Calculations on MgV5O12 (magnesium vanadium oxide) in P1 with HSE06 yield a largest sphere-integrated V moment magnitude of 1.48 Bohr magnetons.